formula, space group, theory, density of electronic states at εF [per eV per atom]
LaPdAu, #63, r2SCAN, 0.43
CaRhAs2, Cmcm, r2SCAN, 0.35
Y3AsTe2, C2/m, r2SCAN+rVV10, 0.40
Au2In2Bi, Cmc21, r2SCAN, 0.34
Ti4PtIn, #12, r2SCAN, 0.66
Ni2Pt9In, #123, r2SCAN, 1.06
Pr2Ru3Ge5, #72, r2SCAN, 0.16
ordered HgTe0.5Se0.5, #115, r2SCAN+rVV10, 0.007
La4ZrP5, #79, r2SCAN+rVV10, 0.23
FePd4, #87, r2SCAN, 0.82
YPtGa4, #63, r2SCAN, 0.26
Ca4Al3Sn, #25, r2SCAN, 0.52